Calculations on La2PtPd2 in Immm with MACE-MPA-0 (machine-learned potential) yield a cell volume V (10 atoms) of 234.0 Å³.
With HSE06 hybrid DFT, we obtain for Li2AuH5 in I4mm a cell volume V (16 atoms) of 153.2 Å³ and a volume per atom of 9.575 Å³.
Calculations on intermetallic Y₄RuCu₃ in P4/mmm with PET-OMat-S (machine-learned potential) yield a cell volume V (Z = 1) of 165.1 Å³ and a volume per atom of 20.64 Å³.
Calculations on YBe3Al in I-4m2 with r2SCAN meta-GGA yield a cell volume V of 144.3 Å³, a number of formula units Z of 2 and a volume per atom of 14.43 Å³.
With SevenNet-l3i5 (machine-learned potential), we obtain for Cr8Co6PdPt in P2/m (remark: doubtful: it relaxed to a cell whose proportions differ from the given one's by over 8%) a cell volume V (16 atoms) of 196.4 Å³.
Calculations on Zr2CoNiIn in Cmmm with PET-OMat-S (machine-learned potential) yield a cell volume V (20 atoms) of 344.4 Å³.
With r2SCAN meta-GGA, we obtain for WZr₃Si₂Ge₂ in Pm a cell volume V (8 atoms) of 137.8 Å³.
Calculations on NaNGeO in R3m with r2SCAN meta-GGA yield a cell volume V (hexagonal axes, Z = 3) of 209.0 Å³ and a volume per atom of 17.42 Å³.
With PET-OMat-S (machine-learned potential), we obtain for HfZr2N3 in P-3m1 a cell volume V of 71.88 Å³ and a number of atoms in the cell of 6.
With PET-MAD-S 1.6 (machine-learned potential), we obtain for Ga₄AlP₂BiSb₂ in Cm a cell volume V of 513.3 Å³ and a number of formula units Z of 2.
Calculations on the titanium tin oxide Ti₂SnO₆ in P-31m with HSE06 hybrid DFT yield a cell volume V of 96.03 Å³ and a number of atoms in the cell of 9.
Calculations on normal spinel cobalt gallate with r²SCAN+U yield a cell volume V (Z = 8) of 583.0 Å³ and a volume per atom of 10.41 Å³.